We ran r²SCAN on orthorhombic MgPt3Zn2 [Cmmm, orthorhombic] and found that its volume of the unit cell (24 atoms) is 349.4 Å³ and its volume per atom is 14.56 Å³.